NaLi₂ScBi₂ (P-3m1) / DFT (r2SCAN) / total spin moment per formula unit: 0.00 μB
Gd2Zr2O7 (P21/c) / DFT (r2SCAN) / M_tot per f.u.: 0.00 Bohr magnetons
InOBr (Pmmn) / r2SCAN+rVV10 / magnetic moment: 0.00 μB/formula unit
Zr₃CoSi₃ (Pnma) / DFT (r2SCAN) / net moment: 0.00 μB/formula unit
Sr₂FeCrSe₆ (Fm-3m) / LAK (remark: another spin order may be lower) / net magnetic moment: 7.54 μB/formula unit
LiMn₂PdN (P4/mmm) / DFT (r2SCAN) / magnetic moment: 0.00 μB/formula unit
MgMo₄O₈ (C2) / r2SCAN+U / net magnetic moment: 0.00 μB/formula unit
Nb4VMn5 (P4/mmm) / DFT (r2SCAN) / M_tot per f.u.: 0.00 Bohr magnetons